Calculated properties

Calculations on YNiC2 (#38) with PBEsol yield a bulk modulus B of 172 GPa.

Calculations on La(SeO3)F (#2) with r2SCAN yield a conduction-band Fröhlich electron–phonon coupling constant of 7.00, a Fröhlich coupling constant α for holes of 7.31 and a ⟨ħω_LO⟩ of 48 meV.

Calculations on Pb2MgZnSe4 (#6) with LDA yield a CBM effective mass of 0.55 m_e.

With PBEsol, we obtain for HfIrCu (#63) an electronic density of states near the Fermi level (within about 0.2 eV) of 0.574 states/eV per atom, a Hill shear modulus of 72.96 GPa, an E_VRH of 195.3 GPa, a Poisson's ratio νH in the Hill approximation of 0.338, a vL (polycrystal) of 4.431 km/s and a transverse sound velocity vt of the polycrystalline aggregate of 2.190 km/s.

Calculations on LiInGa2F8 (P-3) with HSE06 yield a calculated direct band gap of 5.33 eV and a calculated energy gap including spin-orbit interaction of 4.76 eV.

With r2SCAN, we obtain for NaLiCeS3 (#11) a mean Bader basin volume V_Bader of Na of 9.2 Å3, a mean Bader basin volume V_Bader of Li of 4.0 Å3, a mean Bader basin volume V_Bader of Ce of 18.5 Å3 and a mean Bader basin volume V_Bader of S of 33.4 Å3.

Calculations on Zr2Sb (Pnma) with r2SCAN yield a formation energy per atom of -0.7 eV/atom.

With r²SCAN+rVV10, we obtain for InNbO3 (#148) a cell volume per atom of 17 Å3/atom.